Calculated properties

C$_5$H$_5$ClN$_2$ in No. 14; r²SCAN+rVV10; electrons per atom (filled shells, C 2p) 2.7; band centre from the valence band top (filled shells, C 2p) -5.60 eV; electrons per atom (filled shells, H 1s) 0.6; band centre from the valence band top (filled shells, H 1s) -6.83 eV; electrons per atom (filled shells, N 2p) 3.8; band centre from the valence band top (filled shells, N 2p) -5.08 eV
AgZn$_6$Al$_5$ in No. 12; r²SCAN; mean Bader basin volume (Ag) 19.9 Å³; mean Bader basin volume (Zn) 16.1 Å³; mean Bader basin volume (Al) 13.6 Å³
In$_4$AlSb$_5$ in No. 119; LDA; lowest optical phonon at the zone centre (negative if imaginary) 35.56 cm⁻¹
P6$_3$/mmc Tc(0001) on top of Pnma SnSe(100); r²SCAN+rVV10; shortest distance across 2.51 Å; interface dipole 0.39 eV